Calculated properties

H8 La1 Os1 [I-4m2] | PBEsol | unit cell volume: 148.4 Å³ | number of formula units Z: 2 | volume per atom: 7.420 Å³
antifluorite Mg2Pb | r2SCAN | unit cell volume: 317.7 Å³ | number of formula units Z: 4 | volume per atom: 26.47 Å³
B2 RuGa | PBE | unit cell volume (2 atoms): 27.79 Å³ | volume per atom: 13.89 Å³
rhombohedral ZnIn2S4 | r²SCANh | unit cell volume (hexagonal axes): 485.7 Å³ | number of atoms in the cell: 21
beta-MoB [Cmcm] | rev-vdW-DF2 | unit cell volume: 83.34 Å³ | number of atoms in the cell: 8
Sr4In3Al [Pmm2] | PBEsol | unit cell volume: 264.2 Å³ | number of formula units Z: 1
Mg [I4/mmm] | r²SCAN+rVV10 | unit cell volume: 44.57 Å³ | number of atoms in the cell: 2
As1 Ba2 Cl2 Cs1 [P-6m2] | vdW-DF-C09 | unit cell volume: 214.2 Å³ | number of formula units Z: 1 | volume per atom: 35.70 Å³
stannite Cu2HgSnSe4 [I-42m] | r2SCAN | unit cell volume (Z = 2): 394.9 Å³ | volume per atom: 24.68 Å³
AlBN2 [P3m1] | PBE | unit cell volume: 33.56 Å³ | number of formula units Z: 1
Sc4PdPtAl2 [Pmm2] | r2SCAN | unit cell volume: 155.9 Å³ | number of formula units Z: 1
Cl8 Co2 K1 Mn1 [R-3] | r²SCAN+U+rVV10 | unit cell volume (hexagonal axes): 860.8 Å³ | number of formula units Z: 3
Co3 Ge1 Y3 [Cmcm] | PBEsol | unit cell volume: 500.5 Å³ | number of atoms in the cell: 28 | volume per atom: 17.87 Å³
quadruple perovskite SmCu3Fe4O12 | r²SCAN+U | unit cell volume: 402.8 Å³ | number of formula units Z: 2
Ba1 Li1 Si1 [P6_3/mmc] | rMS-RPBEl | unit cell volume (6 atoms): 176.4 Å³
Al1 O1 Sc3 [Pmmm] | MS2 | unit cell volume: 86.49 Å³ | number of atoms in the cell: 5